Q: What does DFT-r2SCAN give for a (100)-oriented surface of Co<sub>7</sub>Ni<sub>3</sub> intermetallic [Amm2, No. 38] (Co<sub>3</sub>Ni<sub>2</sub> termination above Co<sub>4</sub>Ni)?
A: The vacuum work function is 4.57 eV.

Q: What does DFT-r2SCAN give for actinium oxide (Ac<sub>2</sub>O<sub>3</sub>) [P-3m1, No. 164] ((0001) plane strained biaxially by -1%) (remark: doubtful)?
A: The harmonic mean of the directional hole effective masses is 1.231 m₀.

Q: What does r2SCAN+rVV10 give for BiGeNbSe<sub>6</sub> [P-31m, No. 162]?
A: The ρ is 5.53 g/cc, the decomposition energy (negative if stable) is 187 meV/atom, the atomization energy per atom is 3.67 eV atom⁻¹ and the DOS(E<sub>F</sub>) is 0.40 per eV per atom.

Q: What does r2SCAN+U give for double perovskite Ba<sub>2</sub>MnReO<sub>6</sub>?
A: The log-log slope of magnetic moment versus volume is 0.24.

Q: What does r2SCAN+rVV10 with HSE06 band edges give for TiSi(110) (Pnma) on top of GaAsO<sub>4</sub>(01-12) (P3<sub>1</sub>21) (remark: this method failed a lab check: a barrier's change between two metals on one substrate)?
A: The n-type SBH is 1.34 eV and the p-type SBH is 3.97 eV.

Task: estimate the r2SCAN+rVV10 result for CsTiAt<sub>3</sub> [P6<sub>3</sub>/mmc, No. 194].
Answer: electron density-of-states effective mass 3.2 m₀, effective density of states at the conduction band edge at 300 K 1.4e+20 cm⁻³, energy offset of the next same-spin conduction band 0.00 eV, m<sub>h</sub> 2.9 m₀, hole DOS mass m<sub>dh</sub> 3.9 m₀ and 300 K effective density of valence-band states N<sub>V</sub> 1.9e+20 cm⁻³

Q: What does r2SCAN+rVV10 give for bismuth chromium selenide (Bi<sub>3</sub>CrSe<sub>6</sub>) [P2<sub>1</sub>/m, No. 11]?
A: The second-order elastic constant C<sub>46</sub> is -9.7 GPa.

Q: What does r2SCAN with HSE06 band edges give for As<sub>Si</sub> in SiC [P6<sub>3</sub>mc, No. 186] (Wyckoff position 2b at (1/3, 2/3, 0.31), growth conditions that minimize the defect formation energy) (remark: further charges may be stable)?
A: The formation energy E<sub>f</sub> of the defect with charge +1 for a Fermi level at the top of the valence band is 0.11 eV and the formation energy E<sub>f</sub> of the defect with charge 0 for a Fermi level at the top of the valence band is 2.91 eV.